Hf4CuC3 [P63/mmc] by r2SCAN meta-GGA => real permittivity ε′ at 633 nm 2.1, imaginary dielectric function ε2(633 nm) 17
Tc5Si3 [I4/mcm] by r2SCAN meta-GGA => real permittivity ε′ at 633 nm 3.2, imaginary dielectric function ε2(633 nm) 24
ordered Mg₀.₅Zn₄.₅Cu [P6/mmm] by r2SCAN meta-GGA => real permittivity ε′ at 633 nm -17, imaginary dielectric function ε2(633 nm) 25
TiNiRhGa [F4̄3m] by r2SCAN meta-GGA => real permittivity ε′ at 633 nm 7.7, imaginary dielectric function ε2(633 nm) 21
Y₂Ag₂Zn₃ [C2/m] by r2SCAN meta-GGA => real permittivity ε′ at 633 nm -11, imaginary dielectric function ε2(633 nm) 13
SrBi [P4/mmm] by r2SCAN+rVV10 => real permittivity ε′ at 633 nm 0.93, imaginary dielectric function ε2(633 nm) 6.5
NiPdZnGa [P4mm] by r2SCAN meta-GGA => real permittivity ε′ at 633 nm -4.9, imaginary dielectric function ε2(633 nm) 9.6
Sc3AsSe2 [C2/m] by r2SCAN meta-GGA => real permittivity ε′ at 633 nm 2.3, imaginary dielectric function ε2(633 nm) 2.7
Ca₂RhPd₃Sb₄ [P4̄m2] by r2SCAN meta-GGA => real permittivity ε′ at 633 nm -5.9, imaginary dielectric function ε2(633 nm) 8.5
Ba₃Ta₂N₅F₂ [I4/mmm] by r2SCAN meta-GGA => real permittivity ε′ at 633 nm 7.5, imaginary dielectric function ε2(633 nm) 1.4
Au₃Zn₄ [Immm] by r2SCAN meta-GGA => real permittivity ε′ at 633 nm -19, imaginary dielectric function ε2(633 nm) 11
SrMg₂Ag₉ [R3̄m] by r2SCAN meta-GGA => real permittivity ε′ at 633 nm -17, imaginary dielectric function ε2(633 nm) 5.1
Ni2AuIn [I-4m2] by r2SCAN meta-GGA => real permittivity ε′ at 633 nm -5.1, imaginary dielectric function ε2(633 nm) 14
La₂RhAg [R3̄m] by r2SCAN meta-GGA => real permittivity ε′ at 633 nm -3.5, imaginary dielectric function ε2(633 nm) 17
ordered Ba₀.₅Sr₀.₅Sb [Cm] by r2SCAN+rVV10 => real permittivity ε′ at 633 nm 10, imaginary dielectric function ε2(633 nm) 6.9
Sr₂Pt₆BAs [I4mm] by r2SCAN meta-GGA => real permittivity ε′ at 633 nm -1.4, imaginary dielectric function ε2(633 nm) 24
LaMgAuIn [F4̄3m] by r2SCAN meta-GGA => real permittivity ε′ at 633 nm -11, imaginary dielectric function ε2(633 nm) 15
HfRhCuIn [F4̄3m] by r2SCAN meta-GGA => real permittivity ε′ at 633 nm 0.86, imaginary dielectric function ε2(633 nm) 9.9
HfIr₂Pd [P4/mmm] by r2SCAN meta-GGA => real permittivity ε′ at 633 nm 3.4, imaginary dielectric function ε2(633 nm) 18
Zr₃Ru₂Au [P4/mmm] by r2SCAN meta-GGA => real permittivity ε′ at 633 nm -0.12, imaginary dielectric function ε2(633 nm) 20
Hf₂InP [R3̄m] by r2SCAN meta-GGA => real permittivity ε′ at 633 nm 1.7, imaginary dielectric function ε2(633 nm) 21
Y₃CSe₂ [Immm] by r2SCAN meta-GGA => real permittivity ε′ at 633 nm 8.2, imaginary dielectric function ε2(633 nm) 3.0
Ba2PdPt4Sb3 [P-4m2] by r2SCAN meta-GGA => real permittivity ε′ at 633 nm 2.9, imaginary dielectric function ε2(633 nm) 13
Nb₃ZnN [Cmcm] by r2SCAN meta-GGA => real permittivity ε′ at 633 nm 3.6, imaginary dielectric function ε2(633 nm) 27